Simulation summary

Within PET-MAD-S 1.6 (machine-learned potential), YScCTe (P-3m1) (remark: without LO-TO splitting) is found to have a highest Γ-point phonon frequency of 489 cm⁻¹.
Within DFT-r2SCAN, Ba<sub>3</sub>In<sub>2</sub>O<sub>6</sub> (barium indium oxide) (I4/mmm) (under biaxial strain of -1% in the (110) plane) (remark: without LO-TO splitting) is found to have a highest Γ-point phonon frequency of 581 cm⁻¹.
Within r2SCAN+rVV10, C<sub>4</sub>H<sub>4</sub>BrN<sub>2</sub>NaO<sub>3</sub> (C2/c) (remark: without LO-TO splitting) is found to have a highest Γ-point phonon frequency of 3251 cm⁻¹.
Within r2SCAN+rVV10, GaCdSbSe (R3m) (remark: without LO-TO splitting) is found to have a highest Γ-point phonon frequency of 227 cm⁻¹.